DFT results

formula	symmetry	functional	ρ × λ (worst axis) [×10⁻¹⁶ Ω m²]
YPd2Al4	Pnma	r2SCAN	50.2
LaRhPtAl5	Imm2	r2SCAN	22.8